First-principles data

SnGeSi6 in P-42m, +2.4% biaxial strain in the (001) plane
functional: GGA-PBEsol
lowest zone-center optical phonon frequency (negative if imaginary): 80.33 cm-1

nickel disilicide in Fm-3m
functional: r²SCAN
remark: without LO-TO splitting
highest Γ-point phonon frequency: 332 cm-1

InCrWO<sub>6</sub> in P-31c
functional: r2SCAN+U
C11: 339 GPa
C12: 141 GPa
C13: 127 GPa
C33: 222 GPa
C44: 82.9 GPa
C15: -1.1 GPa

Cs<sub>3</sub>RbNa<sub>2</sub>Bi<sub>2</sub> in P3m1
functional: r2SCAN+rVV10
E_above_hull: 5 meV atom⁻¹
cohesive energy per atom: 1.84 eV/atom
ρ: 4.32 g cm⁻³
formation energy with SOC: -0.515 eV/atom

AgGaGeSe<sub>4</sub> in I-4, neutral gallium vacancy, supercell size: 56 atoms, reference: pure elements
functional: PET-OMat-S (machine-learned potential)
formation enthalpy: 3.00 eV

LiCdP in P6<sub>3</sub>mc
functional: HSE
calculated smallest valence-to-conduction band gap at the same k-point: 1.165 eV
lab value: LiCdP (half-Heusler, F-43m): band gap = 1.3 eV

ZnTe in F-43m, Cl on Te's site next to a vacancy of Te
functional: r²SCAN
remark: Cl_Te–v_Te(0) can rearrange into a lower defect; the host may rearrange around Cl_Te–v_Te(0); the host may rearrange around Cl_Te–v_Te(-1)
metastable (0/-) thermodynamic transition level above the valence band edge: 0.75 eV

CaBiO<sub>2</sub>Cl in P2<sub>1</sub>/m
functional: HSE
calculated electronic band gap: 4.64 eV

Lu<sub>3</sub>ZrN<sub>4</sub> in C2/m
functional: r²SCAN
E<sub>f</sub>: -2.06 eV/atom

aluminum antimonide
functional: r2SCAN+rVV10
gravimetric heat capacity (T = 300 K): 0.306 J g⁻¹ K⁻¹

In<sub>4</sub>GaN<sub>5</sub> in I-4
functional: PET-OMat-S (machine-learned potential)
remark: without LO-TO splitting
highest Γ-point phonon frequency: 571 cm-1

Ba<sub>2</sub>HfTaO<sub>6</sub> in Fm-3m
functional: r²SCAN
remark: metallic, and in good metals electrons carry most of the heat
electronic thermal conductivity κ<sub>e</sub> at 300 K estimated using the Wiedemann-Franz law: 43 W/mK
B/G: 1.84
longitudinal elastic wave velocity (v<sub>l</sub>): 6.05 km s⁻¹
transverse sound velocity: 3.40 km s⁻¹
average elastic wave velocity v<sub>m</sub>: 3.78 km s⁻¹
Debye temperature (Θ<sub>D</sub>): 466 K
minimum lattice contribution to the thermal conductivity: 1.2 W/mK

SrH<sub>2</sub>S<sub>2</sub>, 2D sheet, two monolayers stacked with a 180° twist, hydrogen above sulfur
functional: HSE06+D3
calculated electronic band gap: 4.87 eV

Ti<sub>2</sub>Zn<sub>5</sub>Al in Pbam
functional: r²SCAN
B<sub>0</sub>: 115 GPa

Ti<sub>3</sub>ReAu<sub>2</sub> in P4/mmm
functional: r2SCAN+rVV10
calculated electronic band gap: 0.00 eV

ScInF6 in R-3, no. 148
functional: HSE
calculated electronic band gap: 8.35 eV